## coesite (O2Si)
GW (G0W0@r²SCAN) results
theoretical Eg: 9.54 eV
observed: O2Si (phase not stated): band gap 8.8 eV

## InMgSr2 (Fm-3m, cubic)
r2SCAN results
free-carrier plasma frequency: 4.22 eV
Fermi-surface rms average of vF: 6.07 ×10⁵ m/s
ρ·λ: 17.5 ×10⁻¹⁶ Ω m²